Calculated properties

Task: estimate the PET-OMAD-S+D3(BJ) (machine-learned potential) result for MgGaAlS3Te in P1.
Answer: conventional cell volume (7 atoms) 161.1 Å³

Task: estimate the r²SCAN result for Ac3GeSe2 in Immm.
Answer: conventional cell volume (12 atoms) 396.5 Å³